Computed values

1. Sr4OBr6 in P63mc, hexagonal, at 600 K: r²SCAN+rVV10 size of cubic forces relative to harmonic forces in per cent for classical thermal motion 29, percentage of the inverse lifetime of heat-carrying phonons due to four-phonon collisions 18, coherence contribution to lattice thermal conductivity in percent 47
2. PdIn6Ga2O8 in Fm-3m, at 600 K: r2SCAN size of cubic forces relative to harmonic forces in per cent for classical thermal motion 23, percentage of the inverse lifetime of heat-carrying phonons due to four-phonon collisions 12, coherence contribution to lattice thermal conductivity in percent 9
3. NiIrSbO6 in P42nm, tetragonal, at 600 K: r²SCAN+U size of cubic forces relative to harmonic forces in per cent for classical thermal motion 18, percentage of the inverse lifetime of heat-carrying phonons due to four-phonon collisions 6, coherence contribution to lattice thermal conductivity in percent 4
4. Mg3Al2Se6 in R3, rhombohedral, at 300 K: r²SCAN+rVV10 size of cubic forces relative to harmonic forces in per cent for classical thermal motion 20, percentage of the inverse lifetime of heat-carrying phonons due to four-phonon collisions 8, coherence contribution to lattice thermal conductivity in percent 2
5. In2AlSb3 in I-4m2, tetragonal, at 300 K: r²SCAN+rVV10 size of cubic forces relative to harmonic forces in per cent for classical thermal motion 18, percentage of the inverse lifetime of heat-carrying phonons due to four-phonon collisions 21, coherence contribution to lattice thermal conductivity in percent 1
6. rhodium(III) oxide(II), at 300 K: r2SCAN size of cubic forces relative to harmonic forces in per cent for classical thermal motion 11, percentage of the inverse lifetime of heat-carrying phonons due to four-phonon collisions 2, coherence contribution to lattice thermal conductivity in percent 1
7. LiGaSi in F-43m, at 300 K: r2SCAN size of cubic forces relative to harmonic forces in per cent for classical thermal motion 18, percentage of the inverse lifetime of heat-carrying phonons due to four-phonon collisions 15, coherence contribution to lattice thermal conductivity in percent 1
8. zinc-blende GeSi in F-43m, at 600 K: r2SCAN size of cubic forces relative to harmonic forces in per cent for classical thermal motion 20, percentage of the inverse lifetime of heat-carrying phonons due to four-phonon collisions 26, coherence contribution to lattice thermal conductivity in percent 0.00
9. ZnIn4P4S in R3m, rhombohedral, at 600 K: r²SCAN+rVV10 size of cubic forces relative to harmonic forces in per cent for classical thermal motion 25, percentage of the inverse lifetime of heat-carrying phonons due to four-phonon collisions 26, coherence contribution to lattice thermal conductivity in percent 3
10. Sr4SiP4 in P42/nmc, tetragonal, at 300 K: r²SCAN+rVV10 size of cubic forces relative to harmonic forces in per cent for classical thermal motion 19, percentage of the inverse lifetime of heat-carrying phonons due to four-phonon collisions 4, coherence contribution to lattice thermal conductivity in percent 4
11. yttrium niobate in P2/c, monoclinic, at 600 K: r2SCAN size of cubic forces relative to harmonic forces in per cent for classical thermal motion 20, percentage of the inverse lifetime of heat-carrying phonons due to four-phonon collisions 9, coherence contribution to lattice thermal conductivity in percent 18
12. Cd3O2S in Cc, monoclinic, at 300 K: r2SCAN size of cubic forces relative to harmonic forces in per cent for classical thermal motion 25, percentage of the inverse lifetime of heat-carrying phonons due to four-phonon collisions 16, coherence contribution to lattice thermal conductivity in percent 4
13. La3PdO6 in R-3, rhombohedral, at 600 K: r2SCAN size of cubic forces relative to harmonic forces in per cent for classical thermal motion 22, percentage of the inverse lifetime of heat-carrying phonons due to four-phonon collisions 8, coherence contribution to lattice thermal conductivity in percent 21
14. Ca2GaGeN in P21/m, at 600 K: r2SCAN size of cubic forces relative to harmonic forces in per cent for classical thermal motion 26, percentage of the inverse lifetime of heat-carrying phonons due to four-phonon collisions 10, coherence contribution to lattice thermal conductivity in percent 13
15. CeH2CP2O6 in C2/m, monoclinic, at 600 K: r²SCAN+U size of cubic forces relative to harmonic forces in per cent for classical thermal motion 20
16. SrLaAsSe in R3m, rhombohedral, at 600 K: r²SCAN+rVV10 size of cubic forces relative to harmonic forces in per cent for classical thermal motion 25, percentage of the inverse lifetime of heat-carrying phonons due to four-phonon collisions 21, coherence contribution to lattice thermal conductivity in percent 2
17. NiFeTeO6 in P42nm, tetragonal, at 300 K: r²SCAN+U size of cubic forces relative to harmonic forces in per cent for classical thermal motion 15, percentage of the inverse lifetime of heat-carrying phonons due to four-phonon collisions 3, coherence contribution to lattice thermal conductivity in percent 3
18. zinc selenite in P21/c, monoclinic, at 300 K: r2SCAN size of cubic forces relative to harmonic forces in per cent for classical thermal motion 16, percentage of the inverse lifetime of heat-carrying phonons due to four-phonon collisions 14, coherence contribution to lattice thermal conductivity in percent 10
19. magnesium tantalate in P321, trigonal, at 300 K: r2SCAN size of cubic forces relative to harmonic forces in per cent for classical thermal motion 14, percentage of the inverse lifetime of heat-carrying phonons due to four-phonon collisions 4, coherence contribution to lattice thermal conductivity in percent 8
20. Tb3WO6(BO3) in P63, at 300 K: r2SCAN size of cubic forces relative to harmonic forces in per cent for classical thermal motion 14, percentage of the inverse lifetime of heat-carrying phonons due to four-phonon collisions 5, coherence contribution to lattice thermal conductivity in percent 14
21. Ti2Ni2SnSb in I-42d, at 300 K: r2SCAN size of cubic forces relative to harmonic forces in per cent for classical thermal motion 16, percentage of the inverse lifetime of heat-carrying phonons due to four-phonon collisions 4, coherence contribution to lattice thermal conductivity in percent 3
22. RbBi3S5 in Pnma, orthorhombic, at 300 K: r²SCAN+rVV10 size of cubic forces relative to harmonic forces in per cent for classical thermal motion 20, percentage of the inverse lifetime of heat-carrying phonons due to four-phonon collisions 14, coherence contribution to lattice thermal conductivity in percent 33
23. monoclinic Cu2GeS3 in Cc, at 300 K: r2SCAN size of cubic forces relative to harmonic forces in per cent for classical thermal motion 23, percentage of the inverse lifetime of heat-carrying phonons due to four-phonon collisions 13
24. AuInCr4S8 in F-43m, cubic, at 300 K: r2SCAN size of cubic forces relative to harmonic forces in per cent for classical thermal motion 16, percentage of the inverse lifetime of heat-carrying phonons due to four-phonon collisions 12, coherence contribution to lattice thermal conductivity in percent 6
25. Sr4MgFe2O6S2 in P-4m2, tetragonal, at 300 K: r2SCAN size of cubic forces relative to harmonic forces in per cent for classical thermal motion 16, percentage of the inverse lifetime of heat-carrying phonons due to four-phonon collisions 7, coherence contribution to lattice thermal conductivity in percent 8
26. zeta-dimanganese nitride in Pbcn, orthorhombic, at 300 K: r2SCAN (remark: These force constants put the top of the spectrum at 523 cm⁻¹, where frozen waves give 577, so the fit is doubtful) size of cubic forces relative to harmonic forces in per cent for classical thermal motion 22, percentage of the inverse lifetime of heat-carrying phonons due to four-phonon collisions 13, coherence contribution to lattice thermal conductivity in percent 1
27. melilite-type strontium magnesium disilicate, at 300 K: r2SCAN size of cubic forces relative to harmonic forces in per cent for classical thermal motion 14, percentage of the inverse lifetime of heat-carrying phonons due to four-phonon collisions 9, coherence contribution to lattice thermal conductivity in percent 17
28. Cr3Pt in Pm-3n, cubic, at 600 K: r2SCAN size of cubic forces relative to harmonic forces in per cent for classical thermal motion 20, percentage of the inverse lifetime of heat-carrying phonons due to four-phonon collisions 10, coherence contribution to lattice thermal conductivity in percent 5
29. CsC10 in Im-3, at 300 K: r2SCAN size of cubic forces relative to harmonic forces in per cent for classical thermal motion 9, percentage of the inverse lifetime of heat-carrying phonons due to four-phonon collisions 8, coherence contribution to lattice thermal conductivity in percent 23
30. Ti2Ag in I4/mmm, tetragonal, at 600 K: r2SCAN size of cubic forces relative to harmonic forces in per cent for classical thermal motion 19, percentage of the inverse lifetime of heat-carrying phonons due to four-phonon collisions 14, coherence contribution to lattice thermal conductivity in percent 3
31. MnB2O4 in C2/c, at 300 K: r²SCAN+U size of cubic forces relative to harmonic forces in per cent for classical thermal motion 11, percentage of the inverse lifetime of heat-carrying phonons due to four-phonon collisions 8, coherence contribution to lattice thermal conductivity in percent 4
32. potassium yttrium polyphosphate in C2/c, monoclinic, at 300 K: r2SCAN size of cubic forces relative to harmonic forces in per cent for classical thermal motion 13, percentage of the inverse lifetime of heat-carrying phonons due to four-phonon collisions 15, coherence contribution to lattice thermal conductivity in percent 34